DFT results

## intermetallic Mg2AgAu (P4/mmm, No. 123)
DFT-r2SCAN results
E_form: -0.42 eV per atom

## Zr2PbGeS6Se2 (Cm, No. 8)
r²SCAN+rVV10 results
E_form: -1.04 eV per atom

## Cu16Si8PoSe16S7 (Pm, No. 6)
r²SCANh results
E_form: -0.42 eV per atom

## Ag2HgI4 (silver mercuric iodide) (I-42m, No. 121)
DFT (LDA) results
remark: doubtful: it includes the strain energy of another functional's geometry
E_form: -0.45 eV per atom

## TaV2S6 (tantalum vanadium sulfide) (P-1, No. 2)
r²SCAN+rVV10 results
E_form: -1.12 eV per atom

## ordered Sc0.25Ga0.25Al0.5N (P-42m, No. 111)
DFT-PBEsol results
E_form: -1.26 eV per atom

## ordered Ba1.5Sr0.5N2Cl (P1, No. 1)
DFT (LDA) results
E_form: -1.74 eV per atom

## CaCuGe (calcium copper germanide) (Pnma, No. 62)
DFT-r2SCAN results
E_form: -0.52 eV per atom